Calculated properties

Task: estimate the VASP (PBEsol) result for a crystal of WS2 grown at anion share 0.95 and a temperature of 1100 °C, with niobium doping of 10^20.7 per cm³.
Answer: log₁₀(p/cm⁻³) 20.70 and supersaturation of the dopant -0.194 eV

Task: estimate the DFT code (r²SCAN) result for 3C-SiC, doped with 10^19.5 cm⁻³ Al, grown at 1800 °C with anion share 0.8.
Answer: log₁₀(p/cm⁻³) 19.50, acceptor ionisation energy 0.0839 eV and supersaturation of the dopant -0.550 eV

Q: What does VASP (PBEsol with hybrid band edges) give for SnSe, doped with 10^20.25 cm⁻³ Na, grown at 495 °C with anion share 0.5?
A: The log₁₀(p/cm⁻³) is 20.18, the acceptor ionisation energy is 0.00163 eV and the supersaturation of the dopant is 0.151 eV.